hexagonal C2Nb4SSn (P-6m2) by HSE12+SOC → volume of the unit cell 116.4 Å³, number of atoms in the cell 8
Sc2Fe3Co (R-3m) by PBE → volume of the unit cell (hexagonal axes, Z = 3) 255.2 Å³
tetragonal Ta3TiV2Pt2 intermetallic (I4mm) by PBEsol → volume of the unit cell 249.1 Å³, number of formula units Z 2, volume per atom 15.57 Å³
hexagonal Rb2K2AuBi intermetallic (P-6m2) by r2SCAN+rVV10 → volume of the unit cell (Z = 1) 232.1 Å³
cubic zinc cobalt selenide (ZnCo4Se8) (F-43m) by r²SCAN → volume of the unit cell 996.8 Å³, number of atoms in the cell 52
orthorhombic copper gallium germanide (Cu12Ga3Ge) (Fmm2) by r²SCAN → volume of the unit cell (Z = 4) 781.5 Å³
arsenopyrite-type RhSb2 by PBEsol → volume of the unit cell (12 atoms) 259.9 Å³
orthorhombic Ge2N2O (Imm2) by PBE → volume of the unit cell (Z = 2) 143.3 Å³